Compound	Symmetry	Case	Functional	Phononic part of the thermal conductivity for heat flow along the crystallographic a axis [W/(m K)]	Lattice thermal conductivity κ_l in the b direction [W/(m K)]	LTC along the c-axis [W/(m K)]
Sr2Cu2O5	Pbam	at 300 K	DFT-r2SCAN	2.8	2.8	3.6